DFT results

We ran HSE06 + SOC on electron transport in Ca$_2$AgTaO$_6$ (P2$_1$/m) and found that its S at carrier concentration 1e+18 cm⁻³ and T = 600 K is -660 μV K⁻¹, its S at carrier concentration 1e+19 cm⁻³ and T = 600 K is -463 μV K⁻¹, its S at carrier concentration 1e+20 cm⁻³ and T = 600 K is -270 μV K⁻¹ and its S at carrier concentration 1e+21 cm⁻³ and T = 600 K is -110 μV K⁻¹.
When a (010)-oriented surface of Ca$_2$Rh$_2$Ga$_3$Sn (Cm) (top layer Ca$_2$Rh$_2$Ga$_3$Sn, then Ca$_2$Rh$_2$Ga$_3$Sn) is calculated with r²SCAN, the out-of-plane displacement of outer rhodium atoms (positive away from the slab centre) is -0.17 Å, the out-of-plane displacement of outer calcium atoms (positive away from the slab centre) is -0.05 Å and the out-of-plane displacement of outer tin atoms (positive away from the slab centre) is 0.21 Å.
We ran SevenNet-0 (machine-learned potential) on YAgAl (P-62m) and found that its formation energy per atom is -0.44 eV per atom.
We ran r²SCAN on a (201)-oriented surface of B20 AuBe and found that its work function φ is 5.06 eV.
We ran r2SCAN+rVV10 on the (110) surface of Ba3InO (Pm-3m) (ending in half a plane of Ba over BaInO) and found that its γ$_{surf}$ is 0.58 J/m².
We ran PBEsol on cubic barium zirconate and found that its highest zone-center phonon frequency of the computed cell is 798.9 1/cm.
We ran r2SCAN+rVV10 on rhombohedral BaYTe2 (R3m) and found that its electric field gradient V$_{zz}$ at Ba is -7.88 ×10²¹ V/m², its Ba quadrupolar asymmetry parameter η$_Q$ is 0.00, its magnitude of C$_Q$(Ba) is 45.0 MHz, its max. NQR freq. (Ba) is 22.5 MHz, its electric field gradient V$_{zz}$ at Y is -1.02 ×10²¹ V/m² and its Y quadrupolar asymmetry parameter η$_Q$ is 0.00.
We ran r2SCAN+rVV10 on TlTe$_2$S$_4$ (C2) and found that its energy above the convex hull is 70 meV/atom, its cohesive energy E$_c$ is 2.86 eV per atom, its mass per unit volume is 4.81 g/cc and its ΔH$_f$ (incl. SOC) is -0.023 eV per atom.
We ran HSE06 on HfZrN2Se (C2/m) and found that its average distance from Hf to its 4 nearest neighbors is 2.134 Å and its average distance from Zr to its 4 nearest neighbors is 2.146 Å.
We ran MACE-MPA-0 (machine-learned potential) on RuRhAl (Cmcm) (same cell size and shape as RuCoAl) (remark: without LO-TO splitting) and found that its highest-frequency Γ mode without LO–TO splitting is 396 1/cm.
We ran r2SCAN+rVV10 with HSE06 band edges on Cr (110)/1L-h-BN and found that its n-type SBH is 1.904 eV and its p-type SBH is 3.717 eV.
We ran r²SCAN on HfZrCS (P-3m1) (remark: metallic, and in good metals electrons carry most of the heat) and found that its ratio of bulk modulus to shear modulus is 1.41, its longitudinal wave velocity is 6.35 km s⁻¹, its transverse wave speed c$_T$ is 3.83 km s⁻¹, its Debye-averaged speed of sound is 4.24 km s⁻¹, its Θ$_D$ is 509 K and its minimum phonon thermal conductivity is 1.3 W m⁻¹ K⁻¹.
When Al$_5$GaPAs$_2$Sb$_3$ (Cm) is calculated with PBEsol, the mean atomic volume is 25.4 Å³/atom.
When a Cl-on-O substitution (ClO) in perovskite calcium stannate (Wyckoff position 4c at (0.46, 0.25, 0.6), growth conditions giving the defect its lowest formation energy) is calculated with r2SCAN with HSE06 band edges (remark: further charges may be stable), the charge-state 0 formation energy (E$_F$ at the VB maximum) is 3.56 eV.
We ran HSE06 on Mg$_2$Hf$_2$Pd (I4/mmm) and found that its calculated bandgap energy is 0.00 eV.
We ran r²SCAN on Ca$_3$AlN$_3$ (Cmce) and found that its isochoric specific heat capacity (298 K) is 0.729 kJ/(kg K).
We ran r²SCAN on MgZnSnO$_4$ (Imma) and found that its mean atomic volume is 11.5 Å³/atom.
We ran LDA (VWN) on an In-on-Pb substitution (InPb) (site 1 of 2) in LiScPb$_2$O$_6$ (R3) (doped with 25% indium) and found that its net spin magnetic moment per cell is 1 Bohr magnetons and its largest on-site spin moment is 0.221 Bohr magnetons.
We ran MACE-MPA-0 (machine-learned potential) on CrCo$_5$ (Amm2) and found that its bulk modulus B is 209 GPa.
We ran r²SCAN on YPbH (P-6m2) and found that its unscreened Drude plasma frequency ħω_p is 5.13 eV, its minimum unscreened plasma energy over polarizations is 2.49 eV, its lowest-energy plasmon is 8.37 eV, its interband absorption onset energy is 1.04 eV, its solar absorptance of an opaque sample is 48 % and its visible transmittance T$_{vis}$ at a film thickness of 10 nm is 25 %.
When MnPt$_4$Li$_3$ (Pmmm) is calculated with BEEF-vdW, the electronic density of states near the Fermi level (within about 0.2 eV) is 0.411 states/eV per atom, the spin polarization near the Fermi level is -2.00 % and the largest on-site spin moment is 3.823 Bohr magnetons.
We ran r2SCAN+rVV10 on Sn$_3$Te$_4$ (R-3m) and found that its magnetization M is 0.00 Bohr magnetons per atom.
We ran r2SCAN+rVV10 on C8H10Br2N6Zn (P-1) and found that its nearest-neighbour bond length d(N–H) is 1.01 Å, its nearest-neighbour bond length d(C–H) is 1.08 Å, its nearest-neighbour bond length d(C–N) is 1.32 Å, its nearest-neighbour bond length d(Zn–N) is 2.04 Å and its nearest-neighbour bond length d(Zn–Br) is 2.36 Å.
We ran HISS on Na$_2$SiMoN$_4$ (I-4) (+3% equibiaxial strain in (001)) and found that its calculated bandgap energy is 4.01 eV.